When TiNbVW (F-43m, no. 216) is calculated with r2SCAN meta-GGA, the Ti spin moment magnitude (with SOC) is 0.77 μB, the Nb spin moment magnitude (with SOC) is 0.17 μB, the V spin moment magnitude (with SOC) is 1.50 μB, the W spin moment magnitude (with SOC) is 0.37 μB and the total spin magnetic moment with spin-orbit coupling is 2.50 μB per formula unit. We ran r2SCAN meta-GGA on Sc3Ni2Ag3 (P-62m, no. 189) and found that its mean atomic volume is 17 Å3/atom. We ran r²SCAN+U and HSE06 on CaCoTeO6 (C2, no. 5) and found that its electronic dielectric constant is 4.34, its ionic dielectric constant ε_ion is 6.18, its optical index n is 2.08, its optical birefringence is 0.450, its sub-gap reflectivity R is 0.123 and its clamped-ion polarisability is 13.8 Å³ per formula unit. We ran r2SCAN meta-GGA on V2NiRh5 (I4/mmm, no. 139) and found that its ħω_p is 4.79 eV, its root mean square (RMS) electron velocity on the Fermi surface is 4.46 ×10⁵ m/s, its electrical resistivity times electron MFP is 10.4 ×10⁻¹⁶ Ω m², its minimum unscreened plasma frequency is 4.53 eV, its highest plasma frequency ωp in any direction is 4.92 eV and its ρλ product along the best axis is 9.91 ×10⁻¹⁶ Ω m². When C7H8O3S (P212121, no. 19) is calculated with r²SCAN+rVV10, the mean atomic volume is 9 Å3/atom. When Zr6NiSn2 (P-62m) is calculated with r2SCAN meta-GGA, the intensity reflection coefficient at 450 nm is 44 %, the intensity reflection coefficient at 550 nm is 50 %, the intensity reflection coefficient at 633 nm is 51 % and the intensity reflection coefficient at 650 nm is 52 %. When C6H14Cl4N4 (Pnnm, no. 58) is calculated with r²SCAN+rVV10, the r.m.s. amplitude of vibration of carbon parallel to the a axis at 298 K is 0.135 Å, the rms displacement of C along the b axis at 298 K is 0.134 Å, the root-mean-square displacement of carbon along the c axis at 298 K is 0.110 Å, the r.m.s. amplitude of vibration of hydrogen parallel to the a axis at 298 K is 0.189 Å, the rms displacement of H along the b axis at 298 K is 0.205 Å and the root-mean-square displacement of hydrogen along the c axis at 298 K is 0.172 Å. When Na3Tl(PO4)2 (C2/m, no. 12) is calculated with r2SCAN meta-GGA, the energy spacing of the two uppermost valence bands is 0.19 eV. When Fe2Pd5Cu (I4/mmm) is calculated with r2SCAN meta-GGA, the magnetic moment is 0.0 μB/atom. We ran r2SCAN meta-GGA on Mg4VRh5 (P4/mmm, no. 123) and found that its real dielectric function ε1(633 nm) is -3.8 and its absorptive part ε2 of the complex permittivity for 633 nm light is 19. We ran r2SCAN meta-GGA on Y2PdAl (Fm-3m, no. 225) and found that its intensity reflection coefficient at 450 nm is 33 %, its intensity reflection coefficient at 550 nm is 39 %, its intensity reflection coefficient at 633 nm is 45 % and its intensity reflection coefficient at 650 nm is 46 %. When N on B's site in Mg3BN3 (P63/mmc) is calculated with r²SCAN with HSE06 band edges, the 0–0 transition energy for electron capture starting from charge state +1 is 2.01 eV, the lattice relaxation energy for electron capture by the +1 charge state is 1.35 eV, the mean phonon energy Eph for capture of an electron by the +1 charge state is 92 meV and the classical electron capture barrier ΔEb (initial charge +1) is 0.08 eV. When Cu5Au5Sn2 (P2, no. 3) (1/1 superlattice) is calculated with OFR2 (remark: doubtful: it includes the strain energy of another functional's geometry), the ΔHf is 0.0 eV per atom. When KNaEuNbO5 (P4/nmm) is calculated with r2SCAN meta-GGA, the magnetic moment is 0.0 μB/atom. When Zn2TiO4 (Fd-3m, no. 227) (temperature: 600 K) is calculated with r2SCAN meta-GGA, the median heat-carrier MFP is 27 nm, the median phonon group velocity (heat-carrying modes) is 3.5 km/s and the κ-weighted median phonon relaxation time is 5.2 ps. We ran r2SCAN meta-GGA on a phosphorus–oxygen defect pair (P(Si)–O(C)) in 4H-SiC (P63mc, no. 186) and found that its (+3/+2) charge transition level above the VBM is -0.11 eV and its (+2/+1) charge transition level above the VBM is 0.63 eV. Experimentally, GaN (F-43m) has a band gap of 3.3 eV (zincblende, 0 K, direct). We ran r²SCANh on zinc-blende GaN (F-43m) and found that its theoretical direct gap Eg,dir is 2.842 eV. When a film of tetragonal GeO2 (110) on CdSiAs2 (101) is calculated with r²SCAN+rVV10 with HSE06 band edges, the band offset VBM(GeO2) − VBM(CdSiAs2) is -3.18 eV and the band offset CBM(GeO2) − CBM(CdSiAs2) is -0.88 eV. We ran r2SCAN meta-GGA on monoclinic wolframite-type CuWO4 (P2/c, no. 13) and found that its magnetic moment is 0.0 μB/atom. When Ca2LaNbO6 (R3, no. 146) is calculated with r2SCAN meta-GGA (remark: signs depend on the cell's orientation), the linear electro-optic coefficient r33 is 12.3 pm/V, the linear electro-optic coefficient r51 is 2.48 pm/V, the linear electro-optic coefficient r22 is -2.03 pm/V, the linear electro-optic coefficient r13 is 1.80 pm/V, the linear electro-optic coefficient r11 is 1.44 pm/V and the linear electro-optic coefficient r41 is 1.00 pm/V. When SrLa2O4 (Fd-3m, no. 227) is calculated with r2SCAN meta-GGA, the formation energy relative to the convex hull is 72 meV atom⁻¹, the cohesion energy is 6.41 eV per atom and the mass density is 5.19 g/cc. When Ca2CuO2Cl (R-3m, no. 166) is calculated with r2SCAN meta-GGA (remark: doubtful), the CBM effective mass is 1.13 m_e. When NaTlZn2Br6 (C2/c, no. 15) is calculated with r²SCAN+rVV10, the n(Tl 6s) per atom summed over filled states is 2.0, the occupied Tl 6s band centre relative to the VBM is -3.25 eV, the n(Tl 6p) per atom summed over filled states is 0.8, the n(Zn 3d) per atom summed over filled states is 10, the occupied Zn 3d band centre relative to the VBM is -6.02 eV and the n(Br 4p) per atom summed over filled states is 5.6. We ran HSE06 hybrid DFT on substitutional indium on the cadmium site (In(Cd)) in Cd3ZnSe4 (P-43m, no. 215) and found that its (+1/0) charge transition level above the VBM is 1.68 eV and its (+1/0) charge transition level below the CBM is 0.02 eV.